DFT results

When Ce₃BeCrS₇ (P6₃, No. 173) (at 600 K) is calculated with DFT (r2SCAN), the phonon frequency below which 50% of the heat is carried for a grain size of 100 nm is 42 cm^-1 and the phonon frequency below which 90% of the heat is carried for a grain size of 100 nm is 167 cm^-1. When Y3O3S (R-3) (at 300 K) is calculated with DFT (r2SCAN), the phonon frequency below which 50% of the heat is carried for a grain size of 100 nm is 93 cm^-1 and the phonon frequency below which 90% of the heat is carried for a grain size of 100 nm is 190 cm^-1. When NaCdSb (Pnma, No. 62) (at 300 K) is calculated with r2SCAN+rVV10, the phonon frequency below which 50% of the heat is carried for a grain size of 100 nm is 35 cm^-1 and the phonon frequency below which 90% of the heat is carried for a grain size of 100 nm is 82 cm^-1. When Cu₄PtO₅ (P2/m, No. 10) (at 300 K) is calculated with DFT (r2SCAN), the phonon frequency below which 50% of the heat is carried for a grain size of 100 nm is 88 cm^-1 and the phonon frequency below which 90% of the heat is carried for a grain size of 100 nm is 203 cm^-1. We ran DFT (r2SCAN) on KEuIrH6 (F-43m) (at 300 K) and found that its phonon frequency below which 50% of the heat is carried for a grain size of 100 nm is 52 cm^-1 and its phonon frequency below which 90% of the heat is carried for a grain size of 100 nm is 72 cm^-1. We ran DFT (r2SCAN) on HgAl₂S₄ (I4̄, No. 82) (at 600 K) and found that its phonon frequency below which 50% of the heat is carried for a grain size of 100 nm is 82 cm^-1 and its phonon frequency below which 90% of the heat is carried for a grain size of 100 nm is 163 cm^-1. We ran DFT (r2SCAN) on CeNF (P4/nmm, No. 129) (at 600 K) and found that its phonon frequency below which 50% of the heat is carried for a grain size of 100 nm is 140 cm^-1 and its phonon frequency below which 90% of the heat is carried for a grain size of 100 nm is 430 cm^-1. When InGaS3 (Cmc21) (at 600 K) is calculated with r2SCAN+rVV10, the phonon frequency below which 50% of the heat is carried for a grain size of 100 nm is 43 cm^-1 and the phonon frequency below which 90% of the heat is carried for a grain size of 100 nm is 117 cm^-1. We ran DFT (r2SCAN) on Sr₃Mo₂N₆ (Imm2, No. 44) (at 600 K) and found that its phonon frequency below which 50% of the heat is carried for a grain size of 100 nm is 76 cm^-1 and its phonon frequency below which 90% of the heat is carried for a grain size of 100 nm is 573 cm^-1. When Tl₃PS₄ (thallium tetrathiophosphate) (Pnma, No. 62) (at 300 K) is calculated with r2SCAN+rVV10, the phonon frequency below which 50% of the heat is carried for a grain size of 100 nm is 21 cm^-1 and the phonon frequency below which 90% of the heat is carried for a grain size of 100 nm is 118 cm^-1. We ran r2SCAN+U on MgFe(CO₃)₂ (P1̄, No. 2) (at 600 K) and found that its phonon frequency below which 50% of the heat is carried for a grain size of 100 nm is 126 cm^-1 and its phonon frequency below which 90% of the heat is carried for a grain size of 100 nm is 276 cm^-1. We ran DFT (r2SCAN) on BaCu(CO₃)F₂ (P6₃/m, No. 176) (at 300 K) and found that its phonon frequency below which 50% of the heat is carried for a grain size of 100 nm is 58 cm^-1 and its phonon frequency below which 90% of the heat is carried for a grain size of 100 nm is 239 cm^-1.